r2SCAN+U gives KCr2TiO8 in No. 12 a total magnetic moment per atom of 0.08 μB/atom. rVV10 gives MgMoSe4 in No. 15 (-1.5% equibiaxial strain in (010)) a min. optical phonon freq. at Γ (imag. as negative) of -43.13 1/cm. r2SCAN+rVV10 gives Rb2NpO4 in I4/mmm a theoretical band gap Eg of 1.66 eV. r2SCAN meta-GGA predicts that LaRh2Sb in No. 166 has a shear modulus G of 26.5 GPa, a Young's modulus of 72.9 GPa, a lateral contraction ratio ν of 0.37, a mass density of 8.93 g/cc, a bulk modulus of 93.5 GPa and a universal anisotropy index A^U of 1.9. r2SCAN+rVV10 predicts that CuGaP in No. 156 has a mass density of 5.26 g/cc, an energy above the lowest-energy combination of other phases of 57 meV/atom, an atomization energy per atom of 3.86 eV per atom and a total density of states (TDOS) at EF of 0.11 per eV per atom. r2SCAN meta-GGA gives Sr2CuAu3Ga4 in No. 115 an ε″ (interband, 3 eV) of 5.9 and an ε″ (interband, 5 eV) of 5.8. r2SCAN meta-GGA predicts that Y5Ru2Zn in No. 140 has a magnitude of the Zn quadrupole coupling constant of 0.399 MHz and a highest Zn NQR frequency of 0.120 MHz. r2SCAN meta-GGA predicts that LaHfIr in P4/nmm has an Ir 5d PDOS per atom integrated over occupied states of 7.9 and a band center ε_5d − EF of occupied Ir states of -3.03 eV. mBEEF gives O substituting for Cl (2-fold site) in KMnCl3 in I4/mcm (1 in 24) (remark: doubtful: it includes the strain energy of another functional's geometry) a substitution energy E_sub of 0.92 eV. r2SCAN meta-GGA predicts that Sc3Zr3RhTe2 in No. 189 has a plasma frequency of 2.90 eV, a root-mean-square Fermi velocity of 3.28 ×10⁵ m/s, a product of resistivity and mean free path of 19.7 ×10⁻¹⁶ Ω m², a smallest principal plasma frequency of 1.76 eV, a ħω_p (max) of 4.37 eV and an electrical resistivity times electron mean free path (ρ·λ) for transport along the best axis of 8.84 ×10⁻¹⁶ Ω m². HSE06+SOC predicts that conduction electrons in Ba2Ta2O7 in No. 12 has a Seebeck coefficient S at T = 300 K and doping concentration 1e+18 cm⁻³ of -414 uV/K, a Seebeck coefficient S at T = 300 K and doping concentration 1e+19 cm⁻³ of -222 uV/K and a Seebeck coefficient S at T = 300 K and doping concentration 1e+20 cm⁻³ of -73 uV/K. r2SCAN meta-GGA gives Sc2PdS in No. 63 a bulk resistivity times mean free path along the axis where the product is largest of 52.2 ×10⁻¹⁶ Ω m². r2SCAN+rVV10 gives PbInSe2Br in No. 11 an electron m* at 9° relative to the c axis of 0.21 m0, an electron effective mass m* along a direction tilted 9° from the reciprocal axis a* of 0.60 m0 and an electron mass parallel to the b-axis of 0.92 m0. GW (G₀W₀@r2SCAN) predicts that chalcopyrite LiGaTe2 (start: r²SCAN) has a theoretical band gap Eg of 2.95 eV. As measured, it has a band gap of 2.31 eV (chalcopyrite). r2SCAN meta-GGA predicts that AgBS4O14 in No. 14 has a shortest S–O bond length of 1.41 angstrom, a shortest B–O bond length of 1.46 angstrom and a shortest Ag–O bond length of 2.43 angstrom. r2SCAN+rVV10 with HSE06 band edges predicts that P-421m BaS3(001) on F-43m InP(110), fit 3 has a valence-band offset (BaS3 minus InP) of -0.704 eV and a conduction-band offset (BaS3 minus InP) of 0.366 eV. optB88-vdW predicts that HfTi2SnC4 in No. 156 (remark: doubtful: it includes the strain energy of another functional's geometry) has an E_form of -0.12 eV per atom. HSE06 hybrid DFT gives the (110) surface of ScPt2In in P4/mmm (21.9 Å film) a theoretical band gap Eg of 0.00 eV. r2SCAN meta-GGA gives the (2 2 1) Zr2AuBe2 surface in No. 127 a surface formation energy of 2.23 J/m^2. r2SCAN meta-GGA predicts that Hf3Pt4Zn2 in No. 12 has an unscreened Drude plasma energy of 3.28 eV, a lowest bare plasma energy over all polarisations of 2.81 eV, an energy of the lowest-lying plasmon of 13.53 eV, a LSPR quality factor −ε′/ε″ (λ = 633 nm) of 0.09, a solar absorptance of an opaque sample of 45 % and a visible transmittance T_vis at a film thickness of 10 nm of 31 %. r2SCAN meta-GGA predicts that CuMgPdO4 in No. 74 has a shear modulus G of 48.8 GPa, a Young's modulus of 133 GPa, a lateral contraction ratio ν of 0.36, a mass density of 5.55 g/cc, a bulk modulus of 156 GPa and a universal anisotropy index A^U of 1.1. r2SCAN+rVV10 gives BaYbAsCl in No. 160 a total magnetic moment per atom of 0.01 μB/atom. r2SCAN+SOC predicts that electrons in VRuAs in F-43m (remark: The undoped crystal's own electrons and holes change the coefficient by 10 μV/K or more up to 10¹⁹ per cm³ at 600 K and up to 10²⁰ at 900 K, and the second set's often at heavier doping and lower temperature too. Those values hang on the gap, and on giving electrons and holes the same relaxation time. r2SCAN usually makes a gap too narrow. HSE06 gives these bands a gap of 1.08 eV) has a maximum power factor divided by relaxation time at 300 K of 23 ×10¹⁰ W/(m K² s), a maximum power factor divided by relaxation time at 600 K of 77 ×10¹⁰ W/(m K² s) and a maximum power factor divided by relaxation time at 900 K of 130 ×10¹⁰ W/(m K² s). r2SCAN meta-GGA gives Sr4Pd3P in Pmm2 a bulk modulus B0 of 40 GPa.